DFT results

Q: What does r2SCAN with HSE06 band edges give for oxygen-site chlorine (ClO) in ScYO3 (Pnma) (crystallographic site 4c, frac. coords. [0.44, 0.25, 0.63]) (remark: further charges may be stable)?
A: The number of unpaired electrons (q = +1) is 0.00 and the number of unpaired electrons (q = 0) is 1.

Task: estimate the r²SCAN result for VFe2Pd (P4/mmm).
Answer: saturation magnetization 0.62 T and spin polarization P at the Fermi energy -87 %